SnGeSSe (Pmmn), at a pressure of 0.5 GPa by optB88-vdW => cell volume per atom 25.1 Å³ per atom
Pt6MgAl (Fm-3m) by WC => cell volume per atom 14.9 Å³ per atom
Ca8CuN2 (C2/m) by DFT-r2SCAN => cell volume per atom 28.1 Å³ per atom
Mg2Ag5Ga3 (C2/c) by DFT-r2SCAN => cell volume per atom 17.6 Å³ per atom
Sr2La2Mg2TaSbO12 (P1) by DFT-HSE06 => cell volume per atom 12.7 Å³ per atom
Sc3Ru2RhSn3 (P-62m) by DFT-r2SCAN => cell volume per atom 18.6 Å³ per atom
Rb4Tc6S13 (C2/c) by DFT-r2SCAN => cell volume per atom 24.8 Å³ per atom
Ba2SrGe12O27 (C2) by DFT-r2SCAN => cell volume per atom 13.1 Å³ per atom
FrRbAg2Te2 (P-3m1), at a pressure of 1.5 GPa by DFT-r2SCAN => cell volume per atom 34.8 Å³ per atom
Ti4C2S3 (P63/mmc) by DFT-r2SCAN => cell volume per atom 14.2 Å³ per atom
Co4AgSn5 (P4/mmm) by DFT-PBEsol => cell volume per atom 16.3 Å³ per atom
CsSb(AsO4)2 (P-3) by DFT-r2SCAN => cell volume per atom 17.0 Å³ per atom